Simulation summary

r2SCAN+D4, from the optical spectrum gives trigonal Y2NCl2 (No. 164) an intraband plasma energy ħω_p of 3.42 eV. r2SCAN, from the optical spectrum gives monoclinic copper manganese telluride (Cu4MnTe4) (No. 12) (wavelength: 633, thickness: 10) an intraband plasma energy ħω_p of 3.28 eV. r2SCAN, from the optical spectrum predicts that orthorhombic Cs6AuCd intermetallic (No. 38) has an intraband plasma energy ħω_p of 1.65 eV. r2SCAN, from the optical spectrum predicts that orthorhombic magnesium hafnium nitride (MgHf2N3) (No. 71) has an intraband plasma energy ħω_p of 5.39 eV.